{"compound": "monoclinic Sr2LaSbO6", "space_group": "No. 14", "method": "r2SCAN, harmonic", "frequency of the lowest-lying optic mode at the Brillouin-zone centre (r²SCAN, imaginary taken as negative) [cm-1]": 81, "frequency of the top phonon branch at Γ at the r2SCAN level, ignoring LO-TO splitting [cm-1]": 699, "softest cell-doubling zone-boundary phonon in r2SCAN (imaginary frequencies given as negative) [cm-1]": 41, "largest-magnitude imaginary frequency in the r2SCAN phonon spectrum (shown as negative, 0 if none) [cm-1]": 0, "ω_max (r2SCAN) [cm-1]": 699, "centre of gravity of the r²SCAN vibrational density of states [cm-1]": 293}
{"compound": "hexagonal PaOs2", "space_group": "No. 194", "method": "r2SCAN, harmonic", "frequency of the lowest-lying optic mode at the Brillouin-zone centre (r²SCAN, imaginary taken as negative) [cm-1]": -60, "frequency of the top phonon branch at Γ at the r2SCAN level, ignoring LO-TO splitting [cm-1]": 235, "softest cell-doubling zone-boundary phonon in r2SCAN (imaginary frequencies given as negative) [cm-1]": -49, "largest-magnitude imaginary frequency in the r2SCAN phonon spectrum (shown as negative, 0 if none) [cm-1]": -60, "ω_max (r2SCAN) [cm-1]": 235}